Calculated properties

TaNbMo6 in P4/mmm by DFT (r2SCAN) -> colour parameter L* 81, CIELAB red-green coordinate a* 1, colour coordinate b* -2, CIELAB chroma C* 2
VPt8Zn2 in C2/m by DFT (r2SCAN) -> DOS at EF 0.84 per eV per atom